Calculated properties

crystal	space group	case	functional	remark	shortest wavelength with anomalous dispersion in a waveguide [nm]
Mg2Si	Fm-3m	gap: G0W0	MPB, on r2SCAN with the gap of G0W0 from r2SCAN	the shortest wavelength that was tried	1780